Computed values

[MACE-MPA-0 (machine-learned potential)] α-quartz SiO2 (space group P3221): conventional cell volume = 120.3 Å³, number of atoms in the cell = 9
[SevenNet-l3i5 (machine-learned potential)] Ag4BaCaS4 (space group C2/m): unit-cell volume = 460.9 Å³, number of atoms in the cell = 20